Task: estimate the DFT-r2SCAN result for Na₃LaN [P4/nmm].
Answer: cell volume (Z = 4) 594.2 Å³

Q: What does DFT-r2SCAN give for Nb₇Ru₆B₈ [Immm]?
A: The unit cell volume is 497.7 Å³ and the number of formula units Z is 2.

Q: What does GFN1-xTB (tight binding) give for Al₅SbAs₄ [R3m]?
A: The unit cell volume (hexagonal axes) is 671.7 Å³, the number of formula units Z is 3 and the volume per atom is 22.39 Å³.

Q: What does DFT-PBEsol give for manganese diboride [C2/m]?
A: The unit cell volume (Z = 4) is 90.03 Å³.